DFT results

Formula  Symmetry  System  Method  Result
Sc6WO12  R-3  (10-11) surface, ending in 2 O over Sc  r²SCAN  energy of filled surface states above the top of the valence band 0.64 eV; mean in-plane tensile surface stress -2.1 N/m
Ba2CuO6H6(010) surface  P21/c  H-terminated, with a half layer of O4H2 and BaH beneath  r²SCAN  energy of filled surface states above the top of the valence band 0.17 eV; mean in-plane tensile surface stress -0.1 N/m
ZnCa2N2(101) surface  I4/mmm  Ca-terminated, with N beneath  r²SCAN  energy of filled surface states above the top of the valence band 0.12 eV; surface LUMO depth below the bulk conduction band minimum 0.23 eV; mean in-plane tensile surface stress -0.6 N/m
BaSe2  C2/c  (111) surface, ending in Se over Ba, Se and Se  r2SCAN+rVV10  energy of filled surface states above the top of the valence band 0.23 eV; surface LUMO depth below the bulk conduction band minimum 0.10 eV; mean in-plane tensile surface stress 0.6 N/m
baddeleyite-type NbON  P21/c  (11-1) surface, ending in O over N  r²SCAN  energy of filled surface states above the top of the valence band 0.16 eV; mean in-plane tensile surface stress 4.4 N/m
CaGe2O5  P-1  (010) surface, ending in O over CaGeO  r²SCAN  energy of filled surface states above the top of the valence band 1.53 eV; mean in-plane tensile surface stress -1.9 N/m
GaYBa2Te5(010) surface  Cmc21  YTe-terminated, with Te beneath  r2SCAN+rVV10  energy of filled surface states above the top of the valence band 0.25 eV; mean in-plane tensile surface stress 0.4 N/m
Sr2BN2I(001) surface  P21/m  N-terminated, with B beneath  r²SCAN  energy of filled surface states above the top of the valence band 0.21 eV; mean in-plane tensile surface stress -0.3 N/m
CaSi2B2O8(001) surface  P-1  O-terminated, with O and O beneath  r²SCAN  energy of filled surface states above the top of the valence band 0.18 eV; surface LUMO depth below the bulk conduction band minimum 1.94 eV; mean in-plane tensile surface stress 3.3 N/m
Zn2MoO7Te(101) surface  P21  Zn-terminated, with O beneath  r²SCAN  energy of filled surface states above the top of the valence band 0.16 eV; mean in-plane tensile surface stress -0.3 N/m
hexagonal GaYO3(10-10) surface  P63cm  O-terminated, with YGaO, O and GaYO3 beneath  r²SCAN  energy of filled surface states above the top of the valence band 0.27 eV; mean in-plane tensile surface stress 1.0 N/m
rock-salt SrS(110) surface  -  SrS-terminated, with SrS beneath  r2SCAN+rVV10  energy of filled surface states above the top of the valence band 0.58 eV; mean in-plane tensile surface stress 0.6 N/m
RbVO(PO4)  P212121  (100) surface, ending in O over 2 O  r2SCAN+U  energy of filled surface states above the top of the valence band 0.17 eV; surface LUMO depth below the bulk conduction band minimum 0.26 eV; mean in-plane tensile surface stress -0.1 N/m
MnBaS2(130) surface  Cmcm  Mn-terminated, with BaS beneath  r2SCAN+rVV10  energy of filled surface states above the top of the valence band 0.27 eV; mean in-plane tensile surface stress 0.2 N/m
NH4BPO4F  P213  (210) surface, ending in half a plane of F over HB2O  r²SCAN  energy of filled surface states above the top of the valence band 0.84 eV; surface LUMO depth below the bulk conduction band minimum 0.17 eV; mean in-plane tensile surface stress 0.6 N/m
NaS2(001) surface  I-42d  terminated by 2 S, with Na, 2 S and 2 Na beneath  r²SCAN  energy of filled surface states above the top of the valence band 0.52 eV; mean in-plane tensile surface stress 0.2 N/m
α-quartz-type BAsO4(10-10) surface  -  O-terminated, with a half layer of O, B (out of BAs), As (out of BAs), a half layer of O, O and O beneath  r²SCAN  energy of filled surface states above the top of the valence band 1.18 eV; mean in-plane tensile surface stress -0.4 N/m
Ba3Bi2P4O16(110) surface  C2/c  terminated by O (out of 3 O), with 2 O (out of 3 O) and Ba beneath  r²SCAN  energy of filled surface states above the top of the valence band 0.61 eV; surface LUMO depth below the bulk conduction band minimum 0.17 eV; mean in-plane tensile surface stress 0.3 N/m
chalcopyrite SnZnN2(110) surface  -  SnZnN2-terminated, with SnZnN2 beneath  r²SCAN  energy of filled surface states above the top of the valence band 0.15 eV; mean in-plane tensile surface stress -0.4 N/m
RuRb2O4(010) surface  Pnma  O-terminated, with Rb2RuO2 beneath  r²SCAN  energy of filled surface states above the top of the valence band 0.29 eV; mean in-plane tensile surface stress -0.1 N/m
Na2UF6  P-3  (11-20) surface, ending in half a plane of F over half a plane of F and F  r2SCAN+U  energy of filled surface states above the top of the valence band 0.46 eV; mean in-plane tensile surface stress 0.6 N/m
orthorhombic Sr2Si  Pnma  (100) surface, ending in Sr over Sr and 2 Si  r²SCAN  energy of filled surface states above the top of the valence band 0.13 eV; mean in-plane tensile surface stress 1.1 N/m
BaSrTa2O7  Immm  (100) surface, ending in BaSrTa2O7 over BaSrTa2O7  r²SCAN  energy of filled surface states above the top of the valence band 0.43 eV; surface LUMO depth below the bulk conduction band minimum 0.27 eV; mean in-plane tensile surface stress 1.2 N/m
C5H10N7NaO2  P-1  (101) surface, ending in H (out of NaH) over O (out of H2O), 2 H (out of H2O), N, CN, Na (out of NaH) and N  r2SCAN+rVV10  energy of filled surface states above the top of the valence band 0.14 eV; surface LUMO depth below the bulk conduction band minimum 0.11 eV; mean in-plane tensile surface stress 0.1 N/m